Simulation summary

Within DFT (r2SCAN), CaZrGe2O7 (No. 5) (remark: signs depend on the cell's orientation) is found to have a piezoelectric modulus e14 of 1.61 C/m2, a piezoelectric modulus e16 of 0.06 C/m2, a piezoelectric modulus e21 of -0.06 C/m2, a piezoelectric modulus e22 of -0.26 C/m2, a piezoelectric modulus e23 of -0.36 C/m2 and a piezoelectric modulus e25 of 0.10 C/m2.

MnNi2Ir (No. 123) was studied in DFT (r2SCAN), where its maximum ρλ over the transport axes equals 8.01 ×10⁻¹⁶ Ω m² and its degree of transport spin polarisation equals 27 %.